## Ni6SiB (P4/mmm)
DFT (r2SCAN) results
bulk modulus K: 248 GPa

## monoclinic Cu<sub>4</sub>Hf<sub>2</sub>Ni<sub>3</sub> (C2/m, #12)
DFT (r2SCAN) results
Ni–Ni nearest-neighbor distance: 2.36 Å
Cu–Cu nearest-neighbor distance: 2.43 Å
minimum Hf–Cu interatomic distance: 2.77 Å